r²SCAN + SOC run on HfZrTiNi2Pd2As4 [#6], n-type carriers (remark: The undoped crystal's own electrons and holes change the coefficient by 10 μV/K or more up to 10²⁰ per cm³ at 300 K, up to 10²¹ at 600 K and up to 10²¹ at 900 K, and the second set's often at heavier doping and lower temperature too. Those values hang on the overlap, and on giving electrons and holes the same relaxation time. r2SCAN can close a real gap. HSE06 gives these bands no gap) finished: Seebeck coefficient at 900 K (doping 1e+18 per cm³) = -6 μV/K, Seebeck coefficient at 900 K (doping 1e+19 per cm³) = -6 μV/K, Seebeck coefficient at 900 K (doping 1e+20 per cm³) = -11 μV/K, Seebeck coefficient at 900 K (doping 1e+21 per cm³) = -51 μV/K
r²SCAN + SOC run on ordered Mg0.875Cd0.0625Zn0.0625O [#47], hole carriers finished: Seebeck coefficient at 900 K (doping 1e+18 per cm³) = 622 μV/K, Seebeck coefficient at 900 K (doping 1e+19 per cm³) = 424 μV/K, Seebeck coefficient at 900 K (doping 1e+20 per cm³) = 226 μV/K, Seebeck coefficient at 900 K (doping 1e+21 per cm³) = 45 μV/K
r²SCAN + SOC run on ThFe4P12 [Im-3], holes (remark: The undoped crystal's own electrons and holes change the coefficient by 10 μV/K or more up to 10¹⁸ per cm³ at 900 K, and the second set's often at heavier doping and lower temperature too. Those values hang on the gap, and on giving electrons and holes the same relaxation time. r2SCAN usually makes a gap too narrow. HSE06 gives these bands a gap of 1.05 eV) finished: Seebeck coefficient at 900 K (doping 1e+18 per cm³) = 324 μV/K, Seebeck coefficient at 900 K (doping 1e+19 per cm³) = 316 μV/K, Seebeck coefficient at 900 K (doping 1e+20 per cm³) = 163 μV/K, Seebeck coefficient at 900 K (doping 1e+21 per cm³) = 79 μV/K
HSE06 + SOC run on TaS5 [#11], n-type carriers finished: Seebeck coefficient at 900 K (doping 1e+18 per cm³) = -15 μV/K, Seebeck coefficient at 900 K (doping 1e+19 per cm³) = -15 μV/K, Seebeck coefficient at 900 K (doping 1e+20 per cm³) = -15 μV/K, Seebeck coefficient at 900 K (doping 1e+21 per cm³) = -9 μV/K
r²SCAN + SOC run on Bi2Si3O9 [P63/m], holes finished: Seebeck coefficient at 900 K (doping 1e+18 per cm³) = 728 μV/K, Seebeck coefficient at 900 K (doping 1e+19 per cm³) = 530 μV/K, Seebeck coefficient at 900 K (doping 1e+20 per cm³) = 333 μV/K, Seebeck coefficient at 900 K (doping 1e+21 per cm³) = 144 μV/K
HSE06 + SOC run on BaMg2Se3 [#71], hole carriers finished: Seebeck coefficient at 900 K (doping 1e+18 per cm³) = 610 μV/K, Seebeck coefficient at 900 K (doping 1e+19 per cm³) = 414 μV/K, Seebeck coefficient at 900 K (doping 1e+20 per cm³) = 243 μV/K, Seebeck coefficient at 900 K (doping 1e+21 per cm³) = 159 μV/K
HSE06 + SOC run on TiSn2O6 [#136], n-type carriers finished: Seebeck coefficient at 900 K (doping 1e+18 per cm³) = -665 μV/K, Seebeck coefficient at 900 K (doping 1e+19 per cm³) = -467 μV/K, Seebeck coefficient at 900 K (doping 1e+20 per cm³) = -275 μV/K, Seebeck coefficient at 900 K (doping 1e+21 per cm³) = -124 μV/K
HSE06 + SOC run on AlPO4 [#82], hole carriers (remark: The holes are so heavy that they may hop rather than move in bands, which the calculation assumes) finished: Seebeck coefficient at 900 K (doping 1e+18 per cm³) = 902 μV/K, Seebeck coefficient at 900 K (doping 1e+19 per cm³) = 703 μV/K, Seebeck coefficient at 900 K (doping 1e+20 per cm³) = 505 μV/K, Seebeck coefficient at 900 K (doping 1e+21 per cm³) = 308 μV/K
r²SCAN + SOC run on Al17O21N3 [#1], hole carriers (remark: The holes are so heavy that they may hop rather than move in bands, which the calculation assumes) finished: Seebeck coefficient at 900 K (doping 1e+18 per cm³) = 812 μV/K, Seebeck coefficient at 900 K (doping 1e+19 per cm³) = 614 μV/K, Seebeck coefficient at 900 K (doping 1e+20 per cm³) = 416 μV/K, Seebeck coefficient at 900 K (doping 1e+21 per cm³) = 218 μV/K
r²SCAN + SOC run on RbAuBr4 [P21/c], holes (remark: The undoped crystal's own electrons and holes change the coefficient by 10 μV/K or more up to 10¹⁸ per cm³ at 900 K, and the second set's often at heavier doping and lower temperature too. Those values hang on the gap, and on giving electrons and holes the same relaxation time. r2SCAN usually makes a gap too narrow; The holes are so heavy that they may hop rather than move in bands, which the calculation assumes) finished: Seebeck coefficient at 900 K (doping 1e+18 per cm³) = 820 μV/K, Seebeck coefficient at 900 K (doping 1e+19 per cm³) = 643 μV/K, Seebeck coefficient at 900 K (doping 1e+20 per cm³) = 444 μV/K, Seebeck coefficient at 900 K (doping 1e+21 per cm³) = 246 μV/K
HSE06 + SOC run on Nb2MoO8 [#1], n-type carriers finished: Seebeck coefficient at 900 K (doping 1e+18 per cm³) = -714 μV/K, Seebeck coefficient at 900 K (doping 1e+19 per cm³) = -517 μV/K, Seebeck coefficient at 900 K (doping 1e+20 per cm³) = -324 μV/K, Seebeck coefficient at 900 K (doping 1e+21 per cm³) = -171 μV/K
HSE06 + SOC run on CuAu-ordered In0.5Ga0.5P, hole carriers finished: Seebeck coefficient at 900 K (doping 1e+18 per cm³) = 659 μV/K, Seebeck coefficient at 900 K (doping 1e+19 per cm³) = 462 μV/K, Seebeck coefficient at 900 K (doping 1e+20 per cm³) = 272 μV/K, Seebeck coefficient at 900 K (doping 1e+21 per cm³) = 117 μV/K
r²SCAN + SOC run on Na2BO2(OH) [#62], n-type carriers finished: Seebeck coefficient at 900 K (doping 1e+18 per cm³) = -554 μV/K, Seebeck coefficient at 900 K (doping 1e+19 per cm³) = -357 μV/K, Seebeck coefficient at 900 K (doping 1e+20 per cm³) = -172 μV/K
r²SCAN + SOC run on BaSrInNbO6 [#216], n-type carriers finished: Seebeck coefficient at 900 K (doping 1e+18 per cm³) = -865 μV/K, Seebeck coefficient at 900 K (doping 1e+19 per cm³) = -666 μV/K, Seebeck coefficient at 900 K (doping 1e+20 per cm³) = -468 μV/K, Seebeck coefficient at 900 K (doping 1e+21 per cm³) = -270 μV/K
HSE06 + SOC run on SrBeF4 [#14], n-type carriers finished: Seebeck coefficient at 900 K (doping 1e+18 per cm³) = -557 μV/K, Seebeck coefficient at 900 K (doping 1e+19 per cm³) = -360 μV/K, Seebeck coefficient at 900 K (doping 1e+20 per cm³) = -174 μV/K
r²SCAN + SOC run on olivine-type LiMgAsO4, n-type carriers finished: Seebeck coefficient at 900 K (doping 1e+18 per cm³) = -552 μV/K, Seebeck coefficient at 900 K (doping 1e+19 per cm³) = -355 μV/K, Seebeck coefficient at 900 K (doping 1e+20 per cm³) = -172 μV/K
HSE06 + SOC run on ZnSiAsP [#24], hole carriers finished: Seebeck coefficient at 900 K (doping 1e+18 per cm³) = 674 μV/K, Seebeck coefficient at 900 K (doping 1e+19 per cm³) = 477 μV/K, Seebeck coefficient at 900 K (doping 1e+20 per cm³) = 287 μV/K, Seebeck coefficient at 900 K (doping 1e+21 per cm³) = 131 μV/K
r²SCAN + SOC run on Ca6Se5S [#12], hole carriers finished: Seebeck coefficient at 900 K (doping 1e+18 per cm³) = 645 μV/K, Seebeck coefficient at 900 K (doping 1e+19 per cm³) = 448 μV/K, Seebeck coefficient at 900 K (doping 1e+20 per cm³) = 256 μV/K, Seebeck coefficient at 900 K (doping 1e+21 per cm³) = 108 μV/K
r²SCAN + SOC run on Bi6HfO8(PO4)2 [#5], hole carriers finished: Seebeck coefficient at 900 K (doping 1e+18 per cm³) = 810 μV/K, Seebeck coefficient at 900 K (doping 1e+19 per cm³) = 612 μV/K, Seebeck coefficient at 900 K (doping 1e+20 per cm³) = 414 μV/K, Seebeck coefficient at 900 K (doping 1e+21 per cm³) = 216 μV/K
r²SCAN + SOC run on Ge3Sb4O12 [#220], n-type carriers finished: Seebeck coefficient at 900 K (doping 1e+18 per cm³) = -775 μV/K, Seebeck coefficient at 900 K (doping 1e+19 per cm³) = -576 μV/K, Seebeck coefficient at 900 K (doping 1e+20 per cm³) = -378 μV/K, Seebeck coefficient at 900 K (doping 1e+21 per cm³) = -178 μV/K
HSE06 + SOC run on Ag2Ga2TeSe3 [C2], electrons finished: Seebeck coefficient at 900 K (doping 1e+18 per cm³) = -369 μV/K, Seebeck coefficient at 900 K (doping 1e+19 per cm³) = -185 μV/K, Seebeck coefficient at 900 K (doping 1e+20 per cm³) = -65 μV/K
r²SCAN + SOC run on BaYCuTe3 [#63], hole carriers (remark: The undoped crystal's own electrons and holes change the coefficient by 10 μV/K or more up to 10¹⁸ per cm³ at 600 K and up to 10¹⁹ at 900 K, and the second set's often at heavier doping and lower temperature too. Those values hang on the gap, and on giving electrons and holes the same relaxation time. r2SCAN usually makes a gap too narrow. HSE06 gives these bands a gap of 0.90 eV) finished: Seebeck coefficient at 900 K (doping 1e+18 per cm³) = 140 μV/K, Seebeck coefficient at 900 K (doping 1e+19 per cm³) = 364 μV/K, Seebeck coefficient at 900 K (doping 1e+20 per cm³) = 206 μV/K, Seebeck coefficient at 900 K (doping 1e+21 per cm³) = 66 μV/K
r²SCAN + SOC run on C10H16Li4N2O10 [#2], n-type carriers (remark: The electrons are so heavy that they may hop rather than move in bands, which the calculation assumes) finished: Seebeck coefficient at 900 K (doping 1e+18 per cm³) = -784 μV/K, Seebeck coefficient at 900 K (doping 1e+19 per cm³) = -585 μV/K, Seebeck coefficient at 900 K (doping 1e+20 per cm³) = -386 μV/K, Seebeck coefficient at 900 K (doping 1e+21 per cm³) = -181 μV/K
HSE06 + SOC run on Ba2Cu2HfSe5 [#12], n-type carriers finished: Seebeck coefficient at 900 K (doping 1e+19 per cm³) = -393 μV/K, Seebeck coefficient at 900 K (doping 1e+20 per cm³) = -216 μV/K, Seebeck coefficient at 900 K (doping 1e+21 per cm³) = -53 μV/K
HSE06 + SOC run on monoclinic BiScO3, hole carriers finished: Seebeck coefficient at 900 K (doping 1e+18 per cm³) = 817 μV/K, Seebeck coefficient at 900 K (doping 1e+19 per cm³) = 619 μV/K, Seebeck coefficient at 900 K (doping 1e+20 per cm³) = 422 μV/K, Seebeck coefficient at 900 K (doping 1e+21 per cm³) = 232 μV/K
r²SCAN + SOC run on K4PbF6 [#167], hole carriers (remark: The holes are so heavy that they may hop rather than move in bands, which the calculation assumes) finished: Seebeck coefficient at 900 K (doping 1e+18 per cm³) = 807 μV/K, Seebeck coefficient at 900 K (doping 1e+19 per cm³) = 608 μV/K, Seebeck coefficient at 900 K (doping 1e+20 per cm³) = 409 μV/K, Seebeck coefficient at 900 K (doping 1e+21 per cm³) = 206 μV/K
HSE06 + SOC run on α-SnO, hole carriers finished: Seebeck coefficient at 900 K (doping 1e+18 per cm³) = -133 μV/K, Seebeck coefficient at 900 K (doping 1e+19 per cm³) = -78 μV/K, Seebeck coefficient at 900 K (doping 1e+20 per cm³) = 215 μV/K, Seebeck coefficient at 900 K (doping 1e+21 per cm³) = 89 μV/K
r²SCAN + SOC run on ordered ZnSnSb1.5As0.5 [#5], n-type carriers (remark: The undoped crystal's own electrons and holes change the coefficient by 10 μV/K or more up to 10¹⁸ per cm³ at 300 K, up to 10¹⁹ at 600 K and up to 10¹⁹ at 900 K, and the second set's often at heavier doping and lower temperature too. Those values hang on the gap, and on giving electrons and holes the same relaxation time. r2SCAN usually makes a gap too narrow. HSE06 gives these bands a gap of 0.35 eV) finished: Seebeck coefficient at 900 K (doping 1e+18 per cm³) = -84 μV/K
HSE06 + SOC run on NbRhSn [F-43m], holes finished: Seebeck coefficient at 900 K (doping 1e+18 per cm³) = 810 μV/K, Seebeck coefficient at 900 K (doping 1e+19 per cm³) = 634 μV/K, Seebeck coefficient at 900 K (doping 1e+20 per cm³) = 438 μV/K, Seebeck coefficient at 900 K (doping 1e+21 per cm³) = 254 μV/K
HSE06 + SOC run on Ba4BiSbO [#107], n-type carriers finished: Seebeck coefficient at 900 K (doping 1e+18 per cm³) = -385 μV/K, Seebeck coefficient at 900 K (doping 1e+19 per cm³) = -297 μV/K, Seebeck coefficient at 900 K (doping 1e+20 per cm³) = -142 μV/K
HSE06 + SOC run on cubic SiP2, hole carriers finished: Seebeck coefficient at 900 K (doping 1e+18 per cm³) = 20 μV/K, Seebeck coefficient at 900 K (doping 1e+19 per cm³) = 20 μV/K, Seebeck coefficient at 900 K (doping 1e+20 per cm³) = 24 μV/K, Seebeck coefficient at 900 K (doping 1e+21 per cm³) = 39 μV/K
r²SCAN + SOC run on Ba2SiP2 [P21/c], electrons (remark: The undoped crystal's own electrons and holes change the coefficient by 10 μV/K or more up to 10¹⁸ per cm³ at 600 K and up to 10¹⁹ at 900 K, and the second set's often at heavier doping and lower temperature too. Those values hang on the gap, and on giving electrons and holes the same relaxation time. r2SCAN usually makes a gap too narrow. HSE06 gives these bands a gap of 0.80 eV) finished: Seebeck coefficient at 900 K (doping 1e+18 per cm³) = -231 μV/K, Seebeck coefficient at 900 K (doping 1e+19 per cm³) = -364 μV/K, Seebeck coefficient at 900 K (doping 1e+20 per cm³) = -231 μV/K, Seebeck coefficient at 900 K (doping 1e+21 per cm³) = -81 μV/K